Simulation summary

Calculations on LaSe(100) [Fm-3m] with a Fe(100) [Im-3m] overlayer with r2SCAN+rVV10 yield an ideal work of separation (W$_{sep}$) of 1.46 J/m², a minimum interfacial distance of 2.55 angstrom and a V$_{CPD}$ of 1.48 eV.
With r2SCAN+rVV10, we obtain for MgTe$_2$(110) [Pa-3] with a Sc$_5$Si$_3$(10-10) [P6$_3$/mcm] overlayer (remark: this method failed a lab check: work of separation) an ideal work of separation (W$_{sep}$) of 2.13 J/m².